Simulation summary

compound	symmetry	system	theory	electronic heat capacity coefficient γ [mJ/(mol K²)]
NiP3Si2	Imm2	uniaxially strained by -1.5% along [001]	PBEsol+DMFT	4.212